Simulation summary

Q: What does PBE+D3(BJ) give for K2CaH2Br2 (P4/mmm)?
A: The unit-cell volume is 196.4 Å³ and the number of formula units Z is 1.

Task: estimate the GFN1-xTB (tight binding) result for AgI (F-43m).
Answer: cell volume 287.7 Å³ and number of formula units Z 4

Task: estimate the DFT-PBEsol result for L12 Au3Pd (Pm-3m).
Answer: cell volume V (Z = 1) 65.32 Å³ and volume per atom 16.33 Å³

Task: estimate the MS-PBEl result for LaIr (P63/mmc).
Answer: volume of the unit cell 98.93 Å³ and number of formula units Z 2

Task: estimate the DFT-PBEsol result for Sn (I4/mmm).
Answer: cell volume V (8 atoms) 295.8 Å³

Q: What does DFT-r2SCAN give for RbK3SnO3 (P1)?
A: The volume of the conventional unit cell is 208.2 Å³, the number of atoms in the cell is 8 and the volume per atom is 26.03 Å³.

Task: estimate the DFT-PBEsol result for HfS2 (Pnma).
Answer: volume of the unit cell (12 atoms) 206.8 Å³

Task: estimate the DFT-PBEsol result for TiCrN2 (P4/mmm).
Answer: unit cell volume 35.70 Å³ and number of formula units Z 1

Task: estimate the HISS result for CaCo2SiPb (I4mm).
Answer: cell volume V 175.8 Å³, number of formula units Z 2 and volume per atom 17.58 Å³

Task: estimate the DFT-PBEsol result for Ga2AlPN2 (Imm2).
Answer: unit-cell volume (12 atoms) 165.0 Å³ and volume per atom 13.75 Å³

Q: What does r²SCAN+rVV10 give for ZrMoCo2Si2 (Pmn21)?
A: The cell volume V is 159.6 Å³ and the number of atoms in the cell is 12.

Task: estimate the DFT-r2SCAN result for Ni4Rh7Ir (P-1).
Answer: cell volume V 155.2 Å³ and number of atoms in the cell 12

Task: estimate the r²SCAN+rVV10 result for Cu2PdCl4 (P21/c).
Answer: unit-cell volume (14 atoms) 279.7 Å³

Task: estimate the PET-OMAD-S (machine-learned potential) result for YNb2Ru3 (P4/mmm).
Answer: volume of the conventional unit cell 100.6 Å³ and number of formula units Z 1

Task: estimate the MACE-MPA-0 (machine-learned potential) result for Ge3STe2 (I4/mmm).
Answer: unit-cell volume 297.7 Å³ and number of atoms in the cell 12

Q: What does r²SCAN+rVV10 give for B2PSb (R3m)?
A: The unit-cell volume (hexagonal axes) is 355.0 Å³ and the number of atoms in the cell is 24.

Task: estimate the DFT-r2SCAN result for W3ReC4 (Fmm2).
Answer: volume of the unit cell 329.0 Å³, number of atoms in the cell 32 and volume per atom 10.28 Å³

Task: estimate the PBE+D3(BJ) result for LiAlTe2 (R3m).
Answer: unit cell volume (hexagonal axes) 341.3 Å³ and number of atoms in the cell 12

Q: What does DFT-PBEsol give for TaSi4C5 (Cm)?
A: The cell volume V is 218.8 Å³, the number of atoms in the cell is 20 and the volume per atom is 10.94 Å³.

Task: estimate the PET-MAD-S 1.6 (machine-learned potential) result for parascandolaite (KMgF3).
Answer: unit-cell volume (5 atoms) 62.82 Å³

Task: estimate the DFT-r2SCAN result for KTe (P63/mmc).
Answer: cell volume V (4 atoms) 166.5 Å³

Q: What does PBE+D3(BJ) give for W3TiS6Se2 (P3m1)?
A: The unit cell volume is 217.8 Å³, the number of formula units Z is 1 and the volume per atom is 18.15 Å³.

Q: What does PET-OMAD-S (machine-learned potential) give for Ti3VC2N2 (P4mm)?
A: The unit cell volume (8 atoms) is 74.43 Å³.

Task: estimate the HISS result for IrRh2Te3S6 (C2/m).
Answer: unit cell volume (Z = 2) 499.0 Å³